Simulation summary

BaCaTe2 (space group R3m); r2SCAN; volume of the unit cell (hexagonal axes, 12 atoms): 455.5 Å³
Nb2Ti3V4 (space group P-3m1); PET-OMat-S (machine-learned potential); volume of the unit cell (Z = 1): 141.9 Å³; volume per atom: 15.76 Å³
SnTa2O6 (space group C2/c); MACE-MPA-0 (machine-learned potential); volume of the unit cell: 483.4 Å³; number of formula units Z: 4
Na3BO3 (space group P21/c); r2SCAN; volume of the unit cell: 333.8 Å³; number of formula units Z: 4; volume per atom: 11.92 Å³
Ti2WB6 (space group R-3m); r2SCAN; volume of the unit cell (hexagonal axes, Z = 3): 229.8 Å³
CaSnSeO6 (space group P312); LDA; volume of the unit cell: 109.3 Å³; number of atoms in the cell: 9
Pt3Cd (space group Pm-3m); r2SCAN+SOC; volume of the unit cell: 64.12 Å³; number of atoms in the cell: 4
ScTiPd2 (space group P4/mmm); r2SCAN; volume of the unit cell (Z = 1): 67.58 Å³